Computed values

When trigonal SnRh3Ti2 in P-3m1, no. 164 is calculated with DFT-r2SCAN, the reflectance dip wavelength is 540 nm and the reflectivity at the dip is 45 %.
When RaBi2O6 in P-31m is calculated with DFT-r2SCAN, the energy spacing of the two uppermost valence bands is 0.00 eV.